Computed values

Compound & Symmetry & Case & Functional & Remark & Result \\
\hline
Zn$_6$S$_2$Se$_3$Te & Pm & - & LDA & - & hole mass (harmonic mean over directions) 0.255 m_e \\
LaNa2BiS4 & P-1 & -3% uniaxial strain along [001], other dimensions held & r2SCAN & - & hole mass (harmonic mean over directions) 1.016 m_e; energy relative to the unstrained cell 6.126 meV/atom; uniaxial stress, positive in tension -2.757 GPa \\
CsKAuAs & Ama2 & - & r2SCAN+SOC & doubtful & hole mass (harmonic mean over directions) 3.163 m_e \\
Pb$_2$Sn$_2$HgS$_5$ & Cm & +1.5% equibiaxial strain in (001) & PBEsol & doubtful: the gap is so narrow that the bands may be inverted & hole mass (harmonic mean over directions) 0.246 m_e \\